crystal & symmetry & system & method & remark & result & measured \\
\hline
Cd2Hg2SeTe3 & P3m1 & 2 + 2 superlattice & DFT-r2SCAN & - & density 6.673 g cm⁻³; average nearest-neighbour interatomic distance 2.780 Å; cell parameter a 4.571 Å; c-axis length 14.96 Å; mean interatomic distance between cadmium and its 4 nearest neighbouring atoms 2.796 Å; mean interatomic distance between mercury and its 4 nearest neighbouring atoms 2.810 Å & - \\
Ca1 Ni2 O10 P2 & C2/m, No. 12 & - & r²SCAN+U & - & density 3.76 g cm⁻³; energy above the convex hull of competing phases 71 meV atom⁻¹; density of states at the Fermi level 0.18 per eV per atom & - \\
Hg1 Pb2 S1 Te2 & I4/mmm, No. 139 & - & DFT-r2SCAN & - & density 7.717 g cm⁻³; average nearest-neighbour interatomic distance 2.684 Å; cell parameter a 4.659 Å; c-axis length 17.89 Å; average distance from the Hg site to its 6 nearest neighbors 3.110 Å & - \\
Na1 O8 S2 Tl1 & C2/m, No. 12 & - & r²SCAN+rVV10 & - & density 4.43 g cm⁻³; energy above the convex hull of competing phases -15 meV atom⁻¹; cohesive energy per atom 4.22 eV/atom & - \\
CaHPO4 & P1 & - & DFT-r2SCAN & - & density 2.92 g cm⁻³; energy above the convex hull of competing phases -7 meV atom⁻¹; cohesive energy per atom 5.33 eV/atom & CaHPO4 (monetite, P-1): density 2.93 g/cm³ (specific gravity of mineral) \\
Ni1 Ru1 W1 & P2$_1$/m, No. 11 & - & DFT-r2SCAN & - & density 14.37 g cm⁻³; energy above the convex hull of competing phases 74 meV atom⁻¹; cohesive energy per atom 6.28 eV/atom; density of states at the Fermi level 0.67 per eV per atom & - \\
Fe5Te4 & P4mm & - & DFT-r2SCAN & - & density 6.38 g cm⁻³; energy above the convex hull of competing phases 31 meV atom⁻¹; cohesive energy per atom 3.69 eV/atom; density of states at the Fermi level 0.39 per eV per atom & - \\
amorphous Mg49Si43La8 oxynitride with 8% N & - & - & a learned potential & - & density 3.147 g cm⁻³; number density 79.557 atoms/nm³; average cation coordination 4.675 & - \\
Al2 Ni3 Sb2 & R$\bar{3}$m, No. 166 & - & DFT-PBEsol & - & density 6.84 g cm⁻³; energy above the convex hull of competing phases 68 meV atom⁻¹; density of states at the Fermi level 0.61 per eV per atom & - \\
N8 Nb8 O24 Sn1 Sr15 & Cm, No. 8 & - & DFT-r2SCAN & - & density 5.32 g cm⁻³; energy above the convex hull of competing phases 34 meV atom⁻¹; cohesive energy per atom 5.96 eV/atom & - \\
N4 Ti3 Zr1 & R$\bar{3}$m, No. 166 & - & DFT-r2SCAN & - & density 5.96 g cm⁻³; energy above the convex hull of competing phases 46 meV atom⁻¹; cohesive energy per atom 6.76 eV/atom; density of states at the Fermi level 0.40 per eV per atom & - \\
Pt1 Sn3 Ta2 & P2/m, No. 10 & - & DFT-r2SCAN & - & density 11.09 g cm⁻³; energy above the convex hull of competing phases 154 meV atom⁻¹; cohesive energy per atom 5.36 eV/atom; density of states at the Fermi level 0.68 per eV per atom & - \\
As2 Au1 Hg1 Na1 Sr1 & Pmma, No. 51 & - & DFT-PBEsol & - & density 7.46 g cm⁻³; energy above the convex hull of competing phases 45 meV atom⁻¹; density of states at the Fermi level 0.05 per eV per atom & - \\
amorphous W61Co39 & - & - & DFT-r2SCAN & a learned potential made the glass & density 16.010 g cm⁻³; mean coordination number (MCN) 12.633; mean bond length 2.725 Å; formation energy E$_f$ 0.323 eV/atom & - \\
glassy HfO$_2$-Sc$_2$O$_3$ (molar ratio 87.6:12.4) & - & - & r²SCAN+rVV10 & a learned potential made the glass & density 8.35 g cm⁻³ & - \\
YCoAl2 & Cmcm & - & DFT-PBEsol & - & density 4.878 g cm⁻³; average nearest-neighbour interatomic distance 2.522 Å; cell parameter a 4.005 Å; c-axis length 6.975 Å; average distance from the Y site to its 13 nearest neighbors 3.087 Å & - \\